First-principles data

Task: estimate the r2SCAN + SOC result for CuMnS2 (R3m).
Answer: MAE per unit volume 0.12 MJ/m³

Q: What does r2SCAN + SOC give for CaSc2Co9 (R-3m)?
A: The MAE per unit volume is 3.06 MJ/m³, the E_MAE is 0.35 meV per magnetic atom, the anisotropy field Ba is 8.3 T, the magnetic hardness parameter κ is 2.12, the theoretical limit of the magnetic energy product (BH)_max is 170 kJ/m³ and the spin-only saturation magnetization μ₀M_s is 0.93 T.